Calculations on TiZrHfN₃ (space group Imm2) with PET-MAD-S 1.6 (machine-learned potential) yield a cell volume V (12 atoms) of 134.2 Å³.
Calculations on AlGa₄Ir₄B (space group C2/m) with DFT-HSE06 yield a cell volume V of 289.4 Å³ and a number of atoms in the cell of 20.
With B3LYP, we obtain for Sr2InNbO6 (space group P21/c) a cell volume V of 274.2 Å³ and a number of formula units Z of 2.
Calculations on Ni5Al (space group P4/mmm) with DFT-r2SCAN yield a cell volume V (6 atoms) of 65.49 Å³ and a volume per atom of 10.91 Å³.
With r2SCAN+rVV10, we obtain for PaTe (space group Pm-3m) a cell volume V (Z = 1) of 53.20 Å³.
With SevenNet-l3i5+D3(BJ) (machine-learned potential), we obtain for ZnCaSbH (space group R3m) a cell volume V (hexagonal axes, 12 atoms) of 244.3 Å³ and a volume per atom of 20.36 Å³.
Calculations on PdFeF₆ (space group R3̄) with SevenNet-l3i5 (machine-learned potential) yield a cell volume V (hexagonal axes) of 332.0 Å³, a number of formula units Z of 3 and a volume per atom of 13.83 Å³.
Calculations on ZrSrO₃ (space group R3̄c) with TPSS yield a cell volume V (hexagonal axes, 30 atoms) of 423.1 Å³.
With PET-OMat-S (machine-learned potential), we obtain for AlNiPdHf (space group P6₃mc) a cell volume V (Z = 2) of 126.3 Å³.
With DFT-r2SCAN, we obtain for CuLi₂P (space group P6₃/mmc) a cell volume V (Z = 2) of 107.0 Å³.
With PBE+U, we obtain for Ni6OF11 (space group Amm2) a cell volume V of 412.9 Å³ and a number of formula units Z of 2.
With r2SCAN+D4, we obtain for TiAuPtTe₆ (space group P312) a cell volume V (Z = 1) of 239.8 Å³ and a volume per atom of 26.64 Å³.
With DFT (LDA), we obtain for Hf3TiAlSi3 (space group Pm) a cell volume V (8 atoms) of 130.1 Å³.
Calculations on CuAu-I-type PtMn with DFT-r2SCAN yield a cell volume V (Z = 1) of 29.42 Å³.
Calculations on NbTiO₄ (space group I4̄m2) with MACE-MPA-0 (machine-learned potential) yield a cell volume V of 150.1 Å³ and a number of formula units Z of 2.
Calculations on Al₅RhZr (space group P4/mmm) with DFT-r2SCAN yield a cell volume V of 117.7 Å³ and a number of atoms in the cell of 7.